Computed values

Ca2HfZrO6 (space group P21/c), electrons
functional: r2SCAN + spin-orbit coupling
Seebeck coefficient at 900 K and a carrier concentration of 1e+18 cm⁻³: -729 μV K⁻¹
Seebeck coefficient at 900 K and a carrier concentration of 1e+19 cm⁻³: -532 μV K⁻¹
Seebeck coefficient at 900 K and a carrier concentration of 1e+20 cm⁻³: -339 μV K⁻¹
Seebeck coefficient at 900 K and a carrier concentration of 1e+21 cm⁻³: -172 μV K⁻¹

TlSmSe2 (space group R-3m), electrons
functional: r2SCAN + spin-orbit coupling
Seebeck coefficient at 900 K and a carrier concentration of 1e+18 cm⁻³: -749 μV K⁻¹
Seebeck coefficient at 900 K and a carrier concentration of 1e+19 cm⁻³: -553 μV K⁻¹
Seebeck coefficient at 900 K and a carrier concentration of 1e+20 cm⁻³: -355 μV K⁻¹
Seebeck coefficient at 900 K and a carrier concentration of 1e+21 cm⁻³: -164 μV K⁻¹